mBEEF predicts that Fe substituting for Mg in MgLa2GeO6 in R-3 (1 in 4) (remark: doubtful: it includes the strain energy of another functional's geometry) has a ΔE_sub of 3.81 eV.
r²SCAN+rVV10 with HSE06 band edges gives monolayer HfSe2 stacked on monolayer MgAl2Se4 (remark: this method failed a lab check: barrier for holes) a valence-band offset (MgAl2Se4 minus HfSe2) of 0.507 eV.
r²SCAN with HSE06's shift gives non-crystalline Ge0.41Se0.22Te0.22Ga0.15 (remark: a learned potential made the glass; this method failed a lab check: Tauc gap, between like materials) a computed Tauc optical gap of 0.632 eV.
r²SCAN+U gives FeCmTeO6 in P-31c, no. 163 an effective density of states for holes at T = 300 K of 2.1e+20 per cm³, an energy offset ΔE to the next same-spin valence band of 0.02 eV and an energy spacing ΔE between the α- and β-spin valence-band tops of 0.19 eV.
SCAN+rVV10 gives LiS8 in P-1, no. 2 (at p = 3 GPa) a V/N of 18.9 Å³/atom.
r²SCAN with HSE06 band edges predicts that a substitutional nickel dopant (Ni(Ge)) in diamond-cubic germanium in Fd-3m, no. 227 (in the growth environment that most promotes this defect) (remark: further charges may be stable) has an E_form (EF at midgap) of 1.54 eV.
r²SCAN+rVV10 gives Ta5Co in P2/m an electronic DOS in a window of about ±0.4 eV centered on the Fermi energy of 0.717 states/eV per atom, a degree of spin polarisation around EF of -2.01 % and a maximum atom-resolved spin moment of 1.410 Bohr magnetons.
r2SCAN meta-GGA predicts that Ta4Nb3Pd in P4/mmm (remark: metallic, and in good metals electrons carry most of the heat) has a Pugh's ratio B/G of 3.67, a speed of sound (longitudinal) of 4.53 km/s, a transverse wave speed cT of 2.03 km/s, an average sound velocity of 2.29 km/s, a Debye temp. of 262 K and a κ_min of 0.71 W/m-K.
r²SCAN+rVV10 predicts that P4/mmm SrNb4O6(001) on P42/mnm MgTa2O6(100) has a shortest nearest-neighbor distance across the interface of 1.84 Å and an interface dipole of -2.94 eV.
r²SCAN with HSE06 band edges predicts that zinc on the sulfur site (Zn(S)) in MgZn2S3 in Imm2, no. 44 (4d site at (0, 0.17, 0.26)) (remark: further charges may be stable) has a no. of unpaired e⁻ (charge +2) of 0.00, a no. of unpaired e⁻ (charge +1) of 1, a no. of unpaired e⁻ (charge 0) of 0.00 and a no. of unpaired e⁻ (charge -1) of 1.
r²SCAN+rVV10 predicts that tetragonal AlInAs2(100) [zincblende (110)]/orthorhombic Gd3NbO7(100) has a W_sep of 1.60 J m⁻², a shortest nearest-neighbor distance across the interface of 1.76 Å and an interface dipole of 2.31 eV.
r2SCAN meta-GGA predicts that LiTiPt2 in I4/mmm has a root-mean-square Fermi speed ⟨v_F²⟩^(1/2) of 5.82 10⁵ m/s, a plasma frequency ωp along a of 2.28 eV, a plasma frequency ωp along b of 2.28 eV and a plasma frequency along the c axis of 7.35 eV.
r2SCAN meta-GGA gives fluorite protactinium dioxide a median phonon energy weighted by contribution to the resistivity at 77 K of 18 meV.
HSE06 hybrid DFT predicts that the (1 0 0) MgPtGa3 surface in I4mm, no. 107 (3.8 Å thick film) (remark: doubtful: it includes the strain energy of another functional's geometry) has an E_surf of 0.92 J m⁻².
r²SCAN+rVV10 predicts that the 99Ru Mössbauer resonance in Th2RuSe in R-3m, no. 166 has an isomer shift (IS) at the Ru site relative to Ru metal of 0.65 mm/s, a nuclear quadrupole coupling constant of ruthenium of -0.57 mm/s, a principal EFG component Vzz at the Ru site of -7.32 ×10²¹ V/m² and a Ru quadrupolar asymmetry parameter ηQ of 0.00.
optB86b-vdW gives wurtzite aluminum nitride in P6_3mc, no. 186 a lattice parameter along the a axis of 3.121 Å and a c of 5.004 Å. In experiments on AlN (P63mc), a = 3.114, c = 4.986 Å (2H).
r2SCAN meta-GGA gives Zr5Sn3O in P6_3/mcm, no. 193 a DOS at the Fermi level (SOC included) of 0.55 per eV per atom.
r²SCAN+rVV10 predicts that the (0 0 1) Bi2GeS4 surface in Pnma, no. 62 (outermost layer 2 S, subsurface Ge, from the bulk band edges) has a VBM depth below vacuum of 6.15 eV.
r²SCAN+rVV10 predicts that Al(SeH)Se in Pma2, no. 28 has an average electron effective mass of 0.80 mₑ.
DFT (PBEsol) gives InPbI2Br in Cm, no. 8 a lowest optical-branch frequency at the BZ center (negative for an imaginary mode) of 12.94 cm^-1, a mean electronic dielectric constant ε∞ of 7.072 and a mean long-wavelength refractive index of 2.659.
r2SCAN meta-GGA predicts that a neutral Mg vacancy (site 1 of 2) in Mg3CdZn2O6 in C222 (48-atom cell) has a net spin magnetic moment per cell of 2 Bohr magnetons and a maximum atom-resolved spin moment of 0.414 Bohr magnetons.
r2SCAN meta-GGA predicts that Ba2Pd3AuSn4 in P-4m2, no. 115 has an avg. Bader vol. (Ba) of 26.3 Å3, an avg. Bader vol. (Pd) of 24.2 Å3, an avg. Bader vol. (Au) of 26.3 Å3 and an avg. Bader vol. (Sn) of 24.3 Å3.
r2SCAN meta-GGA gives Li2BaAsH in Cmcm, no. 63 an E_hull of 0.0 meV/atom, a cohesive energy of the solid of 2.99 eV per atom and a volumetric mass density of 4.01 g cm⁻³.
DFT (PBEsol) gives Lu2Ni2O7 in Fd-3m a formation enthalpy of -2.10 eV per atom.